First-principles data

At the r2SCAN+rVV10 level, triclinic S4SiSn3Te4 (P1) shows a cell volume V of 385.4 Å³, a number of formula units Z of 1 and a volume per atom of 32.12 Å³.

At the hybrid DFT (HSE06) level, monoclinic mercuric tungstate (C2/c) shows a cell volume V (24 atoms) of 359.0 Å³.

According to MACE-MPA-0+D3(BJ) (machine-learned potential), cubic cadmium(II) selenide (F-43m) has a cell volume V of 231.5 Å³ and a number of atoms in the cell of 8.

At the GFN1-xTB (tight binding) level, trigonal AlAsIn5P5 (P3m1) shows a cell volume V (12 atoms) of 309.2 Å³ and a volume per atom of 25.77 Å³.

At the DFT-PBE level, orthorhombic BaN3Re (Pbcm) shows a cell volume V (20 atoms) of 355.2 Å³.

At the DFT-PBE level, cubic Co3Pt (Pm-3m) shows a cell volume V (4 atoms) of 49.12 Å³.

According to BLYP, monoclinic ordered In0.25Ga0.25Al0.5N (Pm) has a cell volume V of 101.4 Å³ and a number of atoms in the cell of 8.

According to DFT (r2SCAN), orthorhombic Al2Ba3Sn2 (Immm) has a cell volume V of 504.1 Å³ and a number of formula units Z of 2.